DFT results

| formula | method | remark | frozen-ion inverse interfacial capacitance [m²/F] | frozen-ion interfacial contribution to the equivalent oxide thickness [Å] |
|---|---|---|---|---|
| ferroelectric orthorhombic HfO2(210) on top of Pt(111) | r2SCAN+rVV10 | an idealized interface; this method failed its lab check | 0.9 | 0.3 |
| BiOCl(001) on top of 1L-MoS2 | r2SCAN+rVV10 | an idealized interface; this method failed its lab check | 9.7 | 3.4 |